Calculated properties

Within PET-OMat-S (machine-learned potential), orthorhombic IrAuAg₂ (space group #25) is found to have a cell volume V of 67.15 Å³, a number of atoms in the cell of 4 and a volume per atom of 16.79 Å³.
Within r²SCAN, monoclinic Na₂AlSi₃ON₅ (space group #4) is found to have a conventional cell volume (Z = 2) of 260.4 Å³.
Within GGA-PBEsol, Sr4Hg5La (space group P4/mmm) is found to have a cell volume of 297.0 Å³ and a number of atoms in the cell of 10.
rhombohedral SnSi₃ (space group #160) was studied in SevenNet-0 (machine-learned potential), where its volume of the unit cell (hexagonal axes) equals 281.4 Å³ and its number of formula units Z equals 3.
Within PET-OMAD-S (machine-learned potential), rhombohedral ordered Ga₀.₅Al₀.₅Sb (space group #160) is found to have a conventional cell volume (hexagonal axes, 12 atoms) of 346.0 Å³.
orthorhombic Ga₂AlAs₃ (space group #21) was studied in GAM, where its conventional cell volume equals 588.2 Å³, its number of formula units Z equals 4 and its volume per atom equals 24.51 Å³.
Within GGA-PBEsol, hexagonal Co₂Al₅ (space group #194) is found to have a unit-cell volume of 376.8 Å³, a number of atoms in the cell of 28 and a volume per atom of 13.46 Å³.
Within HSE, monoclinic RbAg₂TlSe₂ (space group #12) is found to have a unit cell volume of 1377 Å³, a number of formula units Z of 8 and a volume per atom of 28.68 Å³.
calcium ferrite-type strontium indate was studied in DFT-LDA, where its conventional cell volume equals 357.8 Å³ and its number of formula units Z equals 4.
monoclinic SbXeF₇ (space group #14) was studied in r2SCAN+rVV10, where its unit cell volume equals 605.2 Å³ and its number of atoms in the cell equals 36.
Within CHGNet 0.3.0 (machine-learned potential), PtZn3 (space group I4/mmm) is found to have a unit cell volume (Z = 4) of 235.3 Å³.
Within r²SCAN, triclinic Ba₂SnMo₂N₄ (space group #2) is found to have a volume of the conventional unit cell (Z = 8) of 1518 Å³.
monoclinic MnCuAu₄ (space group #12) was studied in r²SCAN, where its cell volume V (12 atoms) equals 194.6 Å³.
orthorhombic Ni₂Fe₃ (space group #71) was studied in HSE (remark: doubtful: it relaxed to a cell whose proportions differ from the given one's by over 8%), where its unit cell volume (Z = 2) equals 119.7 Å³.
Within r2SCAN+D3(BJ), rhombohedral S (space group R-3) is found to have a unit-cell volume (hexagonal axes, 18 atoms) of 418.4 Å³ and a volume per atom of 23.24 Å³.
Cu7AgP4 (space group P-43m) was studied in r²SCAN, where its unit cell volume equals 169.2 Å³ and its number of formula units Z equals 1.